Simulation summary

At the PBE+U level, monoclinic Mo₂CoMgO₈ (C2/m, #12) (remark: another spin order may be lower) shows a magnetic moment of 3.0 μB per formula unit.